Calculated properties

| Formula | Symmetry | Case | Functional | Remark | Result |
|---|---|---|---|---|---|
| IrAsP | #4 | - | r2SCAN meta-GGA | - | modulus of rigidity 126 GPa; elastic modulus 309 GPa; Poisson's ratio ν 0.22; mass density 10 g/cc; bulk modulus (K) 186 GPa; universal anisotropy factor A_U 0.40 |
| SrZnHf2N4 | Cmcm | - | r²SCAN+SOC | The undoped crystal's own electrons and holes change the coefficient by 10 μV/K or more up to 10¹⁸ per cm³ at 900 K, and the second set's often at heavier doping and lower temperature too. Those values hang on the gap, and on giving electrons and holes the same relaxation time. r2SCAN usually makes a gap too narrow. HSE06 gives these bands a gap of 1.57 eV | intrinsic conductivity normalised by the relaxation time τ at 600 K 0.00036 ×10¹⁸ per Ω m s; intrinsic conductivity normalised by the relaxation time τ at 900 K 0.019 ×10¹⁸ per Ω m s |
| Ca₄Ni₂RuC₅ | #12 | - | r2SCAN meta-GGA | - | bulk modulus K 88 GPa |
| Y₃Ru₂Ge₇ | #65 | - | r2SCAN meta-GGA | - | number of 4p electrons per germanium atom in filled states 2.7; centre of gravity of the occupied Ge 4p states with respect to the Fermi energy -3.30 eV |
| P-6m2 MoC(10-10) on P63/mmc NiAs(10-10) | - | - | r²SCAN+rVV10 | - | work of separation (WoS) 2.32 J/m^2; shortest interfacial contact distance 1.88 Å; ΔΦ (MoC relative to NiAs) 0.38 eV |
| ZnGa₆Al | #12 | - | r2SCAN meta-GGA | - | number of 3p electrons per aluminum atom in filled states 2.1; centre of gravity of the occupied Al 3p states with respect to the Fermi energy -4.55 eV |
| La₂CdCl₈ | #12 | - | r²SCAN+rVV10 | - | calculated 1L band gap 4.34 eV; calculated minimum vertical band gap of the free-standing layer 4.35 eV |
| 4H-SiC | - | Co_C defect, site 2a at 0 0 0.19 | r²SCAN with HSE06 band edges | - | PL band width W(300 K) for hole capture by the 0 state 0.50 eV |
| BaAu₂Zn | #62 | - | r2SCAN meta-GGA | - | worst-axis ρ_0λ 29.2 ×10⁻¹⁶ Ω m² |
| MnB₄ | #58 | +1.5% uniaxial strain along [100] | DFT (PBEsol) | - | reflectivity at 589 nm 41.19 %; index of refraction n for 589 nm light 4.258; absorption index k at 589 nm 1.148; index of refraction n for 193 nm light 2.172; absorption index k at 193 nm 1.814 |
| Cu₅InSi₂Se₈ | #5 | - | r²SCANh | - | volume per atom 21.6 Å^3/atom |
| La4NiFe3O12 | P-1 | - | HSE06 hybrid DFT | - | maximum absolute local magnetic moment on Fe (atomic-sphere integration) 3.96 Bohr magnetons; maximum absolute local magnetic moment on Ni (atomic-sphere integration) 1.53 Bohr magnetons |